{"compound": "HgCdTe2", "space_group": "P-4m2", "method": "HSEsol", "total moment μ_tot [μB per formula unit]": 0.00}
{"compound": "CuBe", "space_group": "#221", "method": "r2SCAN", "total moment μ_tot [μB per formula unit]": 0.00}
{"compound": "BeGaReO6", "space_group": "#4", "method": "r2SCAN+rVV10", "total moment μ_tot [μB per formula unit]": 0.00}
{"compound": "Pd2SeS4", "space_group": "#63", "method": "r2SCAN+rVV10", "total moment μ_tot [μB per formula unit]": 0.00}